Computed values

| Compound | Space group | Method | Maximum acousto-optic figure of merit M_2 for longitudinal waves [10⁻¹⁵ s³/kg] | Brillouin figure (n⁷p²/ρv)_max [10⁻⁹ m² s/kg] | dn_avg/dP [10⁻³ per GPa] | Largest stress-optical coefficient [per TPa] |
|---|---|---|---|---|---|---|
| Dy(HCO₂)₃ | R3m, No. 160 | r2SCAN+rVV10 | 1.14 | 72.0 | 3.60 | 5.81 |
| thoreaulite (SnTa₂O₆) | - | r2SCAN+rVV10 | 6.20 | 418.3 | 5.92 | 9.90 |